First-principles data

Si: the Si(001) surface with 2 Ge, 1 Sb and 1 Si added, structure 8c8f97 / PBEsol / E − E_start -1.38 eV
AgCs₂F₆Mo (Fm3̄m) / r2SCAN+U / calculated minimum vertical gap between the valence and conduction bands 3.37 eV